Calculated properties

At the GGA-PBEsol level, Na$_2$CuAsS$_4$ (space group I$\bar{4}$2m, #121) shows a unit cell volume of 357.7 Å³ and a number of atoms in the cell of 16.

At the vdW-DF2 level, CsCeCdSe3 (space group Cmcm) shows a unit cell volume of 877.0 Å³ and a number of atoms in the cell of 24.

At the GGA-PBEsol level, MgAuIn (space group F-43m) shows a unit cell volume (Z = 4) of 265.4 Å³.

At the WC level, MgAu$_2$S$_4$ (magnesium gold sulfide) (space group I4$_1$/a, #88) shows a unit cell volume (Z = 4) of 530.0 Å³.

According to GGA-PBEsol, the Co-Mn-Fe-Ga compound Co$_8$Mn$_3$FeGa$_4$ (space group Pm$\bar{3}$m, #221) has a unit cell volume (16 atoms) of 178.8 Å³.

According to r2SCAN+rVV10, CsCoUS3 (space group Cmcm) has a unit cell volume (24 atoms) of 620.4 Å³ and a volume per atom of 25.85 Å³.

According to MACE-MPA-0 (machine-learned potential), CaLa$_2$SnO$_6$ (calcium lanthanum tin oxide) (space group R3, #146) has a unit cell volume (hexagonal axes, Z = 3) of 456.5 Å³.

At the vdW-DF3-opt2 level, Na$_3$ScTiS$_5$ (sodium scandium titanium sulfide) (space group Cm, #8) shows a unit cell volume (20 atoms) of 385.8 Å³.

At the PBE+U level, Gd$_2$Fe$_{21}$B$_6$ (gadolinium iron boride) (space group Fm$\bar{3}$m, #225) shows a unit cell volume of 1285 Å³ and a number of formula units Z of 4.

According to HSE06+D3(BJ), ordered ScOCl$_{0.5}$Br$_{0.5}$ (space group Pmm2, #25) has a unit cell volume (6 atoms) of 112.7 Å³.

According to r²SCAN, MgNiGe$_2$O$_6$ (space group R3, #146) has a unit cell volume (hexagonal axes) of 289.5 Å³ and a number of atoms in the cell of 30.

At the PET-OMat-S (machine-learned potential) level, Ni3CuAl4 (space group P4/mmm) shows a unit cell volume of 98.18 Å³, a number of formula units Z of 1 and a volume per atom of 12.27 Å³.